Calculated properties

| formula | symmetry | method | result |
|---|---|---|---|
| trigonal MnAg4 | P-3m1 | r2SCAN | volume of the conventional unit cell 85.15 Å³; number of atoms in the cell 5 |
| monoclinic Hf2OsIr2Pt3 | C2/m | r2SCAN | unit cell volume 500.2 Å³; number of atoms in the cell 32; volume per atom 15.63 Å³ |
| cubic Rb2KScH6 | Fm-3m | r2SCAN | unit cell volume (40 atoms) 758.8 Å³ |
| orthorhombic Ba8Bi2AsP | Amm2 | PBE | volume of the conventional unit cell (24 atoms) 1001 Å³; volume per atom 41.71 Å³ |
| hexagonal LaSeF | P6_3/mmc | PET-OMat-S (machine-learned potential) | unit cell volume 128.8 Å³; number of formula units Z 2; volume per atom 21.47 Å³ |
| γ-MoC | - | PET-OMAD-S (machine-learned potential) | volume of the conventional unit cell 20.33 Å³; number of formula units Z 1 |
| tetragonal LaBiO2Br2 | P4mm | HSE06 | unit-cell volume 135.9 Å³; number of formula units Z 1 |
| orthorhombic LiMo2O4 | Imma | r2SCAN+U | unit cell volume 333.2 Å³; number of formula units Z 4; volume per atom 11.90 Å³ |
| cubic MnCo2Ge | Fm-3m | PET-OMat-S (machine-learned potential) | unit cell volume 188.7 Å³; number of atoms in the cell 16; volume per atom 11.79 Å³ |
| LaZrAg2Sb2 | P-3m1 | PBEsol | volume of the unit cell (Z = 1) 137.5 Å³ |
| triclinic Ca2AgCuF8 | P-1 | r2SCAN+U | conventional cell volume 159.0 Å³; number of formula units Z 1 |
| triclinic BAs3O6 | P-1 | HSEsol | unit cell volume (Z = 2) 326.4 Å³; volume per atom 16.32 Å³ |
| tetragonal SnPbSeTe | P4/nmm | LDA | unit cell volume 230.1 Å³; number of atoms in the cell 8; volume per atom 28.76 Å³ |
| orthorhombic Gd3NSe3 | Pnma | r2SCAN+rVV10 | cell volume (28 atoms) 657.7 Å³ |
| orthorhombic GeSc2S2Te2 | Imm2 | PBE | unit cell volume 352.8 Å³; number of formula units Z 2 |
| orthorhombic Ta2SbO7F | Cmmm | HSE06 | conventional cell volume (Z = 2) 262.6 Å³ |
| NaCl-type BaO | - | PBE | volume of the unit cell 173.1 Å³; number of formula units Z 4 |
| tetragonal VWO5 | I4mm | r2SCAN | volume of the unit cell (Z = 2) 231.7 Å³; volume per atom 16.55 Å³ |
| hexagonal SrCu3Zn2 | P6/mmm | optB88-vdW | cell volume V 102.0 Å³; number of formula units Z 1 |
| La3Au3Sb4 | I-43d | r2SCAN | unit-cell volume (Z = 4) 1063 Å³ |
| monoclinic NaBa2Fe2N3 | C2/c | PBEsol | cell volume V 548.7 Å³; number of atoms in the cell 32 |
| orthorhombic Ti2Ni2GePt | Pmn2_1 | PBEsol | unit cell volume 169.5 Å³; number of atoms in the cell 12; volume per atom 14.12 Å³ |
| trigonal RuRh2Ag | P3m1 | r2SCAN | unit cell volume 58.14 Å³; number of formula units Z 1; volume per atom 14.54 Å³ |
| Na2PbCdCl6 | R3 | r2SCAN | unit-cell volume (hexagonal axes) 798.0 Å³; number of formula units Z 3; volume per atom 26.60 Å³ |